When NaTaS3 [C2/c] is calculated with r²SCAN, the mean Bader basin volume (Na) is 9.3 Å³, the mean Bader basin volume (Ta) is 12.0 Å³ and the mean Bader basin volume (S) is 30.6 Å³. We ran PET-MAD-S 1.6 (machine-learned potential) on Cu4PtTi [F-43m] and found that its formation energy is -0.31 eV per atom. We ran r2SCAN+rVV10 on fcc Al(110) on AlB2-type ThNi2(10-10) and found that its work of separation is 4.64 J/m², its shortest distance across is 2.30 Å and its contact potential is -0.415 eV. When H6Li4Os [R-3c] is calculated with r²SCAN, the density is 3.81 g/cm³, the energy above competing phases is -61 meV/atom and the cohesive energy is 3.05 eV/atom.